DFT results

Formula, Symmetry, Case, Theory, Remark, Result
Hg2CdTe2Se, "Cmc2_1, orthorhombic", -, HSE06 + spin-orbit coupling, -, undoped Seebeck coefficient α at room temperature (scattering rate ∝ DOS) -381 μV/K; undoped Seebeck coefficient α at 600 K (scattering rate ∝ DOS) -174 μV/K; undoped Seebeck coefficient α at 900 K (scattering rate ∝ DOS) -117 μV/K
Ca2BiNbO6, Cmc21, -, r²SCAN, -, electron effective mass me* along the c direction 0.54 m0; effective electron mass in the a direction 0.85 m0; electron mass parallel to the b-axis 10 m0
TiSeHBr, "R3m, rhombohedral", -, rev-vdW-DF2, -, formation energy from the elements -1.02 eV per atom
MgBeSn2P2As2, "P1, triclinic", -, TPSS, -, mean atomic volume 23.9 Å3/atom
gamma-SeO2, -, electrons as charge carriers, r²SCAN + spin-orbit coupling, -, thermopower at 900 K for a doping level of 1e+18 cm⁻³ -712 μV/K; thermopower at 900 K for a doping level of 1e+19 cm⁻³ -514 μV/K; thermopower at 900 K for a doping level of 1e+20 cm⁻³ -317 μV/K; thermopower at 900 K for a doping level of 1e+21 cm⁻³ -135 μV/K
BaLa2In2Se7, Pbam, -, r²SCAN+rVV10, -, Vzz at the Ba nucleus 1.09 ×10²¹ V/m²; electric field gradient asymmetry η at the barium nucleus 0.16; absolute value of the nuclear quadrupole coupling constant of barium 6.21 MHz; highest ν_NQR(Ba) 3.12 MHz; Vzz at the La nucleus -7.25 ×10²¹ V/m²; electric field gradient asymmetry η at the lanthanum nucleus 0.77
BaTi2F10, "C2/c, monoclinic", holmium substituting for barium, r²SCAN with HSE06 band edges, further charges may be stable; 4f levels left out, (+1/0) level relative to the valence band maximum 4.47 eV; (+1/0) level's depth below the conduction band minimum 1.73 eV
YHfCu2Ga2, "P-6m2, hexagonal", -, r²SCAN, -, Y magnetic moment 0.14 μB; Hf magnetic moment 0.13 μB; Cu magnetic moment 0.03 μB